Within DFT-HSE06, Mn3Po2Te (Pmmn) is found to have a calculated direct gap E_g^dir of 2.08 eV.
Within DFT-r2SCAN, IrCo2 (P6/mmm, no. 191) is found to have a spectral extent of optical hyperbolicity of 0.00 eV and a ⟨ε_2^inter⟩ (800–2500 nm) of 42.
Within SevenNet-0 (machine-learned potential), V2CGe (P63/mmc) (+3.38% shear strain between [1-100] and [11-20]) is found to have a strain energy of 1.548 meV/atom and a shear stress of 1.237 GPa.
Within r2SCAN+rVV10, a (100) slab of Ga3InAs4 (P-43m, no. 215) is found to have a surface formation energy of 0.97 J m-2.
Within DFT-r2SCAN, the largely disordered NiSr/HfSiO4 interface, with 7 O/nm² at the interface (remark: a learned potential made the glass; this method failed its lab check) is found to have an effective work function of the metal on the dielectric of 3.616 eV.
Within DFT-HSE06, a Na-on-Cd substitution neighboring a Cd vacancy in CdTe is found to have an association energy (positive means attraction) for Fermi level at the valence band maximum of 0.66 eV, an association energy (positive means attraction) for Fermi level in the middle of the gap of 0.09 eV, an association energy (positive means attraction) for Fermi level at the conduction band minimum of -0.62 eV and an association energy (positive means attraction) for neutral pair from neutral constituents of 0.66 eV.
Within DFT-HSE06, an Er-on-Cu substitution in Cu3PS4 (Pmn21, no. 31) (2a (0, 0.15, 0)) (remark: 4f levels left out) is found to have a (+2/+1) charge transition level above the VBM of 1.25 eV, a (+2/+1) charge transition level below the CBM of 0.99 eV, a (+1/0) charge transition level above the VBM of 1.36 eV, a (+1/0) charge transition level below the CBM of 0.88 eV, a (0/-2) charge transition level above the VBM of 1.68 eV and a (0/-2) charge transition level below the CBM of 0.56 eV.
A Te vacancy in MgGeTeO6 (P-31c, no. 163) (host decomposition products as atomic reservoirs) was studied in r2SCAN with HSE06 band edges (remark: further charges may be stable), where its formation energy at the VBM for charge state -2 equals 16.28 eV, its formation energy at the VBM for charge state -3 equals 20.36 eV, its formation energy at the VBM for charge state -4 equals 24.98 eV, its formation energy at the VBM for charge state -5 equals 29.84 eV and its formation energy at the VBM for charge state -6 equals 34.99 eV.
The (10-10) surface of BeMoN2 (P63mc) was studied in DFT-r2SCAN, where its surface formation energy equals 2.39 J m-2.
Within DFT-r2SCAN, ZrFeAl5 (P4/mmm) is found to have a ħω_p of 3.51 eV, a root-mean-square Fermi velocity of 4.25 ×10⁵ m/s, a resistivity–mean free path product (ρλ) of 18.4 ×10⁻¹⁶ Ω m², a minimum plasma frequency of 3.19 eV, a largest principal value of ω_p of 3.66 eV and a resistivity × MFP along the best axis of 17.0 ×10⁻¹⁶ Ω m².
Within r2SCAN+rVV10, Tl3BiI4Br2 (C2) is found to have an electron effective mass along b of 0.49 m_e, an electron effective mass along an axis tilted 4 degrees from [101] of 0.63 m_e and an electron effective mass along an axis tilted 6 degrees from [10−1] of 1.0 m_e.
wolframite-type MgWO4 (P2/c) (+1% biaxial strain in the (001) plane) was studied in PET-OMAD-S (machine-learned potential), where its strain energy equals 1.634 meV/atom and its average in-plane stress (σ_xx + σ_yy)/2 (tensile > 0) equals 2.343 GPa.
Within PBE0-1/3, SrBaO4 (Amm2, no. 38) is found to have a calculated E_gap of 5.68 eV.
Within r2SCAN+rVV10, MoO2(001) (P42/mnm) covered by TaN(100) (Fm-3m) is found to have an ideal work of separation of 2.60 J m-2, a shortest film–substrate distance of 1.89 Å and a V_CPD of -1.26 eV.
Within DFT-r2SCAN, V9S8 (P1, no. 1) is found to have a ΔH_f of -1.10 eV per atom.
Within SevenNet-l3i5 (machine-learned potential), a neutral Pb vacancy in PbYb (P4/mmm, no. 123) (Pb-rich environment, 32 atoms per supercell) is found to have a formation energy E_f of 1.27 eV.